Simulation summary

Q: What does r2SCAN with HSE06 band edges give for Li on the Zn site (Li(Zn)) in ordered Mg₀.₂₅Zn₀.₇₅S (space group P4̄3m) (remark: further charges may be stable)?
A: The full width at half maximum of the emission band at 300 K for electron capture at charge 0 is 0.44 eV.

Task: estimate the DFT (r2SCAN) result for perovskite-type NdRh₃B.
Answer: Im ε_inter at ħω = 3 eV 16 and Im ε_inter at ħω = 5 eV 9.9

Q: What does DFT (r2SCAN) give for ZrIn₂ (space group Pnma)?
A: The mean atomic volume is 22.4 Å^3/atom.

Task: estimate the DFT (r2SCAN) result for MnNiRuSn (space group F-43m).
Answer: Drude plasma frequency 4.68 eV, rms Fermi velocity ⟨v_F²⟩^(1/2) 6.69 ×10⁵ m/s, resistivity–mean free path product (ρλ) 15.9 ×10⁻¹⁶ Ω m² and transport spin polarization Pt 94 %

Task: estimate the DFT (r2SCAN) result for Mg₅Pd₆Sn (space group Cmmm).
Answer: spectral extent of optical hyperbolicity 0.00 eV and mean ε2 over 800–2500 nm (interband only, no Drude term) 25

Task: estimate the rev-vdW-DF2 result for NbTe2Br2 (space group P-1).
Answer: electron band mass 0.79 m0

Q: What does OFR2 give for NaAsS₂ (space group P2₁/c)?
A: The ΔHf is -0.65 eV/atom.

Q: What does DFT (r2SCAN) give for Mg₃AgZn₈ (space group P3m1)?
A: The Im ε_inter at ħω = 0.5 eV is 62, the Im ε_inter at ħω = 0.75 eV is 54, the Im ε_inter at ħω = 1 eV is 65, the Im ε_inter at ħω = 1.25 eV is 55, the Im ε_inter at ħω = 1.5 eV is 49 and the Im ε_inter at ħω = 2 eV is 39.

Task: estimate the DD-RSH-CAM result for S on the O site (S(O)) in Ca₂(Se₂O₅)(SeO₃) (space group P1̄) (Wyckoff position 2i (0.25, 0.07, 0.96)).
Answer: transition level ε(+4/+2) measured from the VBM 2.03 eV, transition level ε(+4/+2) measured down from the CBM 4.67 eV, transition level ε(+2/0) measured from the VBM 2.45 eV and transition level ε(+2/0) measured down from the CBM 4.25 eV

Q: What does DFT (r2SCAN) give for Ca2AuGe3 (space group Fmmm)?
A: The Im ε_inter at ħω = 3 eV is 12 and the Im ε_inter at ħω = 5 eV is 6.8.

Task: estimate the r2SCAN+rVV10 result for LiNbO3-type MgTiO3 (space group R3c) (+1% biaxial strain in the (0001) plane).
Answer: mh* (harmonic average over directions) 2.092 m0, E(ε) − E(0) 2.481 meV per atom and mean biaxial stress (tension positive) 3.887 GPa

Q: What does DFT (r2SCAN) give for TaNiGa (space group F4̄3m)?
A: The electron Fröhlich coupling constant is 0.115, the binding energy of the electron polaron is 4.2 meV, the conduction-band polaron mass is 0.43 m0, the hole Fröhlich coupling constant is 0.091, the hole polaron binding energy is 3.3 meV and the polaron-renormalised hole mass is 0.30 m0.

Task: estimate the r2SCAN+rVV10 result for P42/mnm IrO2(101) on Im-3m Na(110).
Answer: separation work 2.09 J/m2, shortest nearest-neighbour distance across the interface 2.20 Å and contact potential difference (CPD) 2.47 eV

Task: estimate the r2SCAN+rVV10 result for C16H28N10O10Zn (space group P-1).
Answer: O–H nearest-neighbor distance 0.97 Å, C–H nearest-neighbor distance 1.08 Å, C–O nearest-neighbor distance 1.25 Å, NN N–N separation 1.31 Å, C–N nearest-neighbor distance 1.32 Å and Zn–O nearest-neighbor distance 2.10 Å

Q: What does r2SCAN+rVV10 give for Cs₂Tl₃InBr₆ (space group C2/m)?
A: The effective electron mass in the c direction is 0.34 m0, the me* along b is 0.35 m0 and the me* (⊥ bc) is 14 m0.

Task: estimate the DFT (PBEsol) result for MgCd₅Te₆ (space group C222) (sheared by +4.5% between the [010] and [001] axes).
Answer: lowest q = 0 optical phonon frequency ν_opt (minus sign if imaginary) 33.82 1/cm

Task: estimate the r2SCAN+rVV10 result for Cs2KScBi2 (space group Ibam).
Answer: unsigned quadrupole coupling constant (QCC) of K 4.10 MHz, highest NQR transition frequency for K 2.08 MHz, scandium electric field gradient (Vzz) -1.80 ×10²¹ V/m², asymmetry parameter η of the Sc EFG tensor 0.03, unsigned quadrupole coupling constant (QCC) of Sc 9.60 MHz and highest NQR transition frequency for Sc 2.06 MHz

Task: estimate the DFT (r2SCAN) result for Mn4SnSe8 (space group R-3m) (remark: metallic, and in good metals electrons carry most of the heat).
Answer: ratio of bulk to shear moduli (K/G) 1.44, longitudinal sound velocity 3.54 km s⁻¹, transverse speed of sound 2.12 km s⁻¹, Debye velocity 2.35 km s⁻¹, T_Debye 242 K and κph,min 0.52 W/mK

Task: estimate the r2SCAN with HSE06 band edges result for Sn on As's site in FeSi4As4 (space group P1) (site 1a at 0.33 0.23 0.77, in the growth that favours it most).
Answer: formation energy at the VBM for charge state 0 1.53 eV and formation energy at the VBM for charge state -1 2.48 eV

Q: What does HSE06 + spin-orbit coupling give for electron carriers in Li₅ReN₄ (space group Pmmn)?
A: The maximum PF/τ at 300 K is 6.3 ×10¹⁰ W/(m K² s), the maximum PF/τ at 600 K is 18 ×10¹⁰ W/(m K² s) and the maximum PF/τ at 900 K is 27 ×10¹⁰ W/(m K² s).

Task: estimate the Stillinger-Weber (force field) result for CdZnHg₂STe₃ (space group Amm2) (-2.4% biaxial strain in (001), no Poisson relaxation).
Answer: lowest q = 0 optical phonon frequency ν_opt (minus sign if imaginary) 44.81 1/cm

Task: estimate the DFT (r2SCAN) result for Na₂Zn(CO₃)₂ (space group R3̄).
Answer: mean Bader effective charge QB of Na 0.89 e, mean Bader effective charge QB of Zn 1.47 e, mean Bader effective charge QB of C 2.36 e and mean Bader effective charge QB of O -1.33 e

Task: estimate the hybrid DFT (HSE06) result for Cs₃H₂Br (space group P3̄m1).
Answer: calculated Eg^dir 3.75 eV and calculated Eg^SOC 3.70 eV

Task: estimate the DFT (r2SCAN) result for YPt₃Zn₂ (space group P6₃/mmc).
Answer: occupation n_4d per Y atom 2.1, occupied Y 4d band center relative to the Fermi level -3.10 eV, occupation n_5d per Pt atom 9.2, occupied Pt 5d band center relative to the Fermi level -3.29 eV, occupation n_3d per Zn atom 10 and occupied Zn 3d band center relative to the Fermi level -7.31 eV